compound  symmetry  theory  volume of the unit cell [Å³]  number of formula units Z
Ba4SrNiBi2  Pbam  PBEsol  607.5  2